Simulation summary

Nb1 Re2 S2 Se4 (P3m1, No. 156)
functional: r2SCAN+D3(BJ)
unit cell volume: 186.1 Å³
number of formula units Z: 1

rhombohedral GeSe
functional: SCAN
cell volume (hexagonal axes, Z = 3): 136.6 Å³

In2 N1 Ti2 (R3̄m, No. 166)
functional: r2SCAN
unit-cell volume (hexagonal axes, 15 atoms): 246.7 Å³

half-Heusler HfIrSb (F-43m)
functional: HSE06
unit cell volume: 248.3 Å³
number of atoms in the cell: 12

tetrataenite (NiFe)
functional: PBEsol
unit cell volume: 21.52 Å³
number of formula units Z: 1

Ge3 H1 Sr5 (I4/mcm, No. 140)
functional: PBE
conventional cell volume: 1052 Å³
number of atoms in the cell: 36

NiAs-type NbS (P6₃/mmc, No. 194)
functional: HISS
conventional cell volume (Z = 2): 60.70 Å³

diamond-cubic Ge (Fd-3m)
functional: PBEsol
unit cell volume: 184.0 Å³
number of atoms in the cell: 8